Simulation summary

Ba2CdPoO6 [Fm-3m]
functional: HSE06
computed least direct gap: 0.89 eV
computed band gap with spin-orbit coupling: 0.90 eV
computed least direct gap with spin-orbit coupling: 0.90 eV

InFeO3 [Pnma, No. 62]
functional: r2SCAN+U
magnetic moment: 0.00 μB per atom

Ni2BaF8 [C2, No. 5]
functional: r2SCAN+U
energy above hull: 38 meV/atom
density: 4.43 g/cm³

β-GaN, Mg substitutional on Ga, defect formation energy minimized over growth conditions
functional: r2SCAN with HSE06 band edges
remark: further charges may be stable
formation energy with Fermi level in mid gap: 1.05 eV

GaAlSc [Cmcm, No. 63]
functional: HSE06
lowest optical phonon at the zone centre (negative if imaginary): 106.6 cm⁻¹

Al2SeS2 [I4_1md, No. 109]
functional: r2SCAN+rVV10
electron mass (in the ab plane): 0.36 m_e
electron mass (along c): 0.49 m_e

As2P [C2/m, No. 12]
functional: r2SCAN+SOC
remark: The undoped crystal's own electrons and holes change the coefficient by 10 μV/K or more up to 10¹⁸ per cm³ at 900 K, and the second set's often at heavier doping and lower temperature too. Those values hang on the gap, and on giving electrons and holes the same relaxation time. r2SCAN usually makes a gap too narrow. HSE06 gives these bands a gap of 1.47 eV
undoped conductivity over relaxation time (best conducting, 600 K): 0.00023 ×10¹⁸ per Ω m s
undoped conductivity over relaxation time (best conducting, 900 K): 0.018 ×10¹⁸ per Ω m s
undoped conductivity over relaxation time (second, 600 K): 0.00016 ×10¹⁸ per Ω m s
undoped conductivity over relaxation time (second, 900 K): 0.013 ×10¹⁸ per Ω m s
undoped conductivity over relaxation time (third, 600 K): 9.1e-05 ×10¹⁸ per Ω m s
undoped conductivity over relaxation time (third, 900 K): 0.0076 ×10¹⁸ per Ω m s

CuSr2O2I [R-3m, No. 166]
functional: r²SCAN
field gradient Vzz (I): 15.2 ×10²¹ V/m²
field gradient's asymmetry (I): 0.00
quadrupole coupling size (I): 252 MHz
highest NQR line (I): 75.7 MHz